Calculated properties

## Sr3Ga4Si2 (C2/m)
r²SCAN results
energy above the ground-state hull: 0.0 meV/atom
cohesive energy per atom: 3.49 eV atom⁻¹
density of states at the Fermi level: 0.29 per eV per atom
Sommerfeld constant without mass enhancement: 6.12 mJ/(mol K²)
crystal density: 4.51 g/cm³

## Co4Zn3 intermetallic (I4/mmm)
r²SCAN results
energy above the ground-state hull: 58 meV/atom
cohesive energy per atom: 3.32 eV atom⁻¹
density of states at the Fermi level: 0.50 per eV per atom
Sommerfeld constant without mass enhancement: 8.19 mJ/(mol K²)
crystal density: 8.62 g/cm³